Crystal; Space group; Functional; Result
hexagonal Na3Sb; P63/mmc; OFR2; "cell volume (8 atoms) 225.8 Å³; volume per atom 28.23 Å³"
ordered Cd0.75Zn0.25S0.25Te0.75; R3m; r²SCAN; "cell volume (hexagonal axes, 24 atoms) 742.7 Å³; volume per atom 30.95 Å³"
Nb2W3Mo2; C2/m; r²SCAN; "cell volume 228.8 Å³; number of atoms in the cell 14"
SrIr2; Fd-3m; GGA-PBE; cell volume (Z = 8) 466.5 Å³
TiTa2W3; P4/mmm; EAM (force field); cell volume (6 atoms) 100.4 Å³
ordered Mg0.25Cd0.75Te0.25Se0.75; R3m; MACE-MPA-0 (machine-learned potential); cell volume (hexagonal axes, 24 atoms) 745.3 Å³
Cd2P2Sr; P-3m1; GGA-PBEsol; "cell volume 115.9 Å³; number of atoms in the cell 5"
pyrite-type SnO2; Pa-3; GGA-PBE; cell volume (Z = 4) 137.1 Å³